Computed values

| Crystal | Symmetry | Theory | Result |
|---|---|---|---|
| Tl₄TiO₄ | No. 8 | HSE06 | volume of the conventional unit cell (18 atoms) 366.3 Å³ |
| Sn₃Ge₃N₈ | No. 146 | PBEsol | unit cell volume (hexagonal axes) 547.8 Å³; number of atoms in the cell 42; volume per atom 13.04 Å³ |
| Na₃CuTe₂ | No. 72 | r²SCAN | cell volume V (24 atoms) 667.4 Å³; volume per atom 27.81 Å³ |
| Ca₂HfSnO₆ | No. 123 | MACE-MPA-0 (machine-learned potential) | cell volume (10 atoms) 136.2 Å³ |